Simulation summary

At the r²SCAN+rVV10 level, C24H12I4N2 (P-1) shows a field gradient Vzz (N) of -8.77 ×10²¹ V/m², a field gradient's asymmetry (N) of 0.27, a quadrupole coupling size (N) of 4.33 MHz and a highest NQR line (N) of 3.55 MHz. According to r2SCAN, SrMg2Ag (Cmcm) has a field gradient Vzz (Sr) of 3.08 ×10²¹ V/m², a field gradient's asymmetry (Sr) of 0.36, a quadrupole coupling size (Sr) of 22.7 MHz, a highest NQR line (Sr) of 3.75 MHz, a field gradient Vzz (Mg) of -0.73 ×10²¹ V/m² and a field gradient's asymmetry (Mg) of 0.91. According to r2SCAN, La3CuO2S3 (Pnma) has a field gradient Vzz (Cu) of -2.58 ×10²¹ V/m², a field gradient's asymmetry (Cu) of 0.66, a quadrupole coupling size (Cu) of 13.7 MHz and a highest NQR line (Cu) of 7.34 MHz. At the r²SCAN+rVV10 level, Sn6Sb2AsTe3 (C2/m) shows a field gradient Vzz (As) of 1.29 ×10²¹ V/m², a field gradient's asymmetry (As) of 0.55, a quadrupole coupling size (As) of 9.67 MHz and a highest NQR line (As) of 5.07 MHz. At the r2SCAN level, PbCd(SeO3)2 (R-3) shows a field gradient Vzz (O) of 12.8 ×10²¹ V/m², a field gradient's asymmetry (O) of 0.42, a quadrupole coupling size (O) of 7.93 MHz and a highest NQR line (O) of 2.30 MHz. According to r2SCAN, AgMgVO4 (I-4) has a field gradient Vzz (V) of -1.07 ×10²¹ V/m², a field gradient's asymmetry (V) of 0.00, a quadrupole coupling size (V) of 1.34 MHz, a highest NQR line (V) of 0.288 MHz, a field gradient Vzz (O) of -2.49 ×10²¹ V/m² and a field gradient's asymmetry (O) of 0.66. At the r²SCAN+rVV10 level, MgHg2Te3 (Cmc21) shows a field gradient Vzz (Mg) of -0.084 ×10²¹ V/m², a field gradient's asymmetry (Mg) of 0.71, a quadrupole coupling size (Mg) of 0.404 MHz and a highest NQR line (Mg) of 0.112 MHz. According to r²SCAN+U+rVV10, MnMoO4 (I-4) has a field gradient Vzz (Mn) of 0.00 ×10²¹ V/m², a field gradient Vzz (Mo) of 0.049 ×10²¹ V/m², a field gradient's asymmetry (Mo) of 0.08, a quadrupole coupling size (Mo) of 0.026 MHz, a highest NQR line (Mo) of 0.008 MHz and a field gradient Vzz (O) of 3.66 ×10²¹ V/m². According to r²SCAN+rVV10, Fr2NaAs (P63/mmc) has a field gradient Vzz (As) of 3.53 ×10²¹ V/m², a field gradient's asymmetry (As) of 0.00, a quadrupole coupling size (As) of 26.5 MHz and a highest NQR line (As) of 13.3 MHz. According to r2SCAN, CrNiIr2 (Pmmm) has a field gradient Vzz (Cr) of -3.07 ×10²¹ V/m², a field gradient's asymmetry (Cr) of 0.75, a quadrupole coupling size (Cr) of 11.1 MHz, a highest NQR line (Cr) of 6.06 MHz, a field gradient Vzz (Ni) of 2.48 ×10²¹ V/m² and a field gradient's asymmetry (Ni) of 0.22. According to r2SCAN, CaNb3O6 (Immm) has a field gradient Vzz (Ca) of 3.22 ×10²¹ V/m², a field gradient's asymmetry (Ca) of 0.63, a quadrupole coupling size (Ca) of 3.17 MHz and a highest NQR line (Ca) of 0.652 MHz. According to r2SCAN, Hf2TiN (Immm) has a field gradient Vzz (Hf) of 15.0 ×10²¹ V/m², a field gradient's asymmetry (Hf) of 0.36, a quadrupole coupling size (Hf) of 1219 MHz, a highest NQR line (Hf) of 258 MHz, a field gradient Vzz (Ti) of -8.23 ×10²¹ V/m² and a field gradient's asymmetry (Ti) of 0.17. At the r2SCAN level, Zn2Al (I4/mmm) shows a field gradient Vzz (Zn) of -0.55 ×10²¹ V/m², a field gradient's asymmetry (Zn) of 0.00, a quadrupole coupling size (Zn) of 1.62 MHz, a highest NQR line (Zn) of 0.485 MHz, a field gradient Vzz (Al) of 0.65 ×10²¹ V/m² and a field gradient's asymmetry (Al) of 0.00. At the r2SCAN level, ScMn2B2 (I4/mmm) shows a field gradient Vzz (Sc) of -1.48 ×10²¹ V/m², a field gradient's asymmetry (Sc) of 0.00, a quadrupole coupling size (Sc) of 7.86 MHz, a highest NQR line (Sc) of 1.69 MHz, a field gradient Vzz (Mn) of 2.66 ×10²¹ V/m² and a field gradient's asymmetry (Mn) of 0.00. At the r²SCAN+U level, La3LuCu2O8 (P4mm) shows a field gradient Vzz (Lu) of 14.0 ×10²¹ V/m², a field gradient's asymmetry (Lu) of 0.00, a quadrupole coupling size (Lu) of 1182 MHz and a highest NQR line (Lu) of 253 MHz. At the r2SCAN level, NbNi2Pt2 (C2/c) shows a field gradient Vzz (Nb) of -3.79 ×10²¹ V/m², a field gradient's asymmetry (Nb) of 0.78, a quadrupole coupling size (Nb) of 29.4 MHz, a highest NQR line (Nb) of 4.64 MHz, a field gradient Vzz (Ni) of -2.53 ×10²¹ V/m² and a field gradient's asymmetry (Ni) of 0.25.